L12 PtNi3 (Pm-3m) by HSE06 hybrid DFT (remark: doubtful: the run may have ended in a false, metastable or unconverged electronic or spin state) -> cell volume 50.66 Å³, number of atoms in the cell 4
Sr3Zr2SnO9 (P4/mmm, no. 123) by SevenNet-l3i5 (machine-learned potential) -> cell volume V (15 atoms) 217.7 Å³
Heusler Rh2CuSn (Fm-3m, no. 225) by r2SCAN meta-GGA -> unit-cell volume 233.0 Å³, number of atoms in the cell 16
La4O4(SO4)S (C2, no. 5) by r2SCAN meta-GGA -> unit-cell volume (28 atoms) 478.8 Å³
CuPt-ordered Ga2AsSb (R3m) by DFT (PBEsol) -> conventional cell volume (hexagonal axes) 312.8 Å³, number of formula units Z 3, volume per atom 26.06 Å³
Au4In3Sn3 (P3m1, no. 156) by DFT (PBEsol) -> unit cell volume (10 atoms) 230.7 Å³
Ba2Zn6In (P-3m1, no. 164) by DFT (PBEsol) -> unit cell volume (Z = 1) 198.3 Å³, volume per atom 22.03 Å³
WIr5Al4 (P4/mmm) by MACE-MPA-0 (machine-learned potential) -> volume of the unit cell 139.2 Å³, number of formula units Z 1, volume per atom 13.92 Å³
Ga3PAsSb (P3m1, no. 156) by DFT (PBE) -> volume of the conventional unit cell 148.5 Å³, number of atoms in the cell 6
cinnabar (HgS) (P3221) by PET-OMAD-S+D3(BJ) (machine-learned potential) -> cell volume V (Z = 3) 129.1 Å³
chalcopyrite CdSnP2 (I-42d) by PET-OMAD-S (machine-learned potential) -> unit-cell volume (Z = 4) 400.8 Å³
InCu4Sn (F-43m, no. 216) by HSE06 hybrid DFT -> cell volume (Z = 4) 370.2 Å³